crystal & symmetry & case & functional & result \\
\hline
γ-Na2MoO4 & - & - & r²SCAN & effective hole mass parallel to b 4.5 m_e; c-axis hole effective mass 4.6 m_e; a-axis hole mass m_h,a 15 m_e \\
rhodium monotelluride (10-10) [P63/mmc]/AlGaN2 (100) [Pmc21] [wurtzite (11-20)], lattice match 2 & - & - & r²SCAN+rVV10 & shortest film–substrate distance 2.11 angstrom; potential step due to the interface dipole 0.317 eV \\
SrLaSe2F & P4/nmm, #129 & - & r²SCAN+rVV10 & volume 26 Å^3/atom \\
L12 TiIr3 & Pm-3m, #221 & Ir 4f core-level photoemission, reference: iridium, in space group 225 & r²SCAN & Fermi-level-referenced binding energy (BE) 60.14 eV; core-level shift -0.66 eV; core-level shift excluding final-state screening -0.77 eV; final-state contribution to the core-level shift 0.10 eV \\
InSeF & C2/m, #12 & 2D sheet, 1 ML & r²SCAN+D3(BJ) & cleavage energy E_cl 0.2 J m⁻² \\
La0.5Y0.5LuO3/LaSc0.75In0.25O3 heterojunction on a (001) LaSc0.75In0.25O3 substrate & - & - & a dielectric-dependent hybrid + SOC & valence band discontinuity ΔE_v (positive if higher in the first layer) 0.415 eV; calculated energy gap of the first layer 6.440 eV; calculated energy gap of the second layer 6.370 eV \\
K2PtI6 & P4/mnc, #128 & - & r²SCAN+rVV10 shifted to the HSE06 gap & calculated E_onset − E_g 0.14 eV; energy at which direct absorption first reaches 10 per micrometre 1.84 eV; direct absorption coefficient at 589 nm 21 per μm; ideal solar conversion efficiency of a 0.5 micron thick PV cell without phonon-assisted absorption 27.6 % \\
NbNiAu & C2/m, #12 & - & r²SCAN & resistivity–mean free path product along the worst axis 20.0 ×10⁻¹⁶ Ω m² \\